At the r2SCAN meta-GGA level, SrPrMn₂O₅F (P2₁, No. 4) (remark: 4f moments left out) shows a net magnetic moment of 8.0 μB/formula unit.
According to r2SCAN+rVV10, CuGeAsTe (C2/m) has a magnetic moment of 0.00 μB/formula unit.
At the r2SCAN+rVV10 level, HgZn₃O₄ (P2₁, No. 4) shows a magnetic moment of 0.00 μB/formula unit.
At the revTPSS level, ScTi₆TaN₈ (Fm3̄m, No. 225) shows a magnetic moment per formula unit of 0.00 μB.
According to r2SCAN meta-GGA, Ti₃Ge₂Si₂Se (I4̄m2, No. 119) has a net magnetic moment per formula unit of 0.00 μB.
At the r2SCAN meta-GGA level, rammelsbergite (nickel diarsenide) (Pnnm, No. 58) shows a total magnetic moment per formula unit of 0.00 μB.
According to r2SCAN meta-GGA, KRu₂Ge₂ (Fddd, No. 70) has a magnetic moment of 0.00 μB/formula unit.
According to r2SCAN meta-GGA, BaSr₃H₄I₄ (P4mm, No. 99) has a magnetic moment per formula unit of 0.00 μB.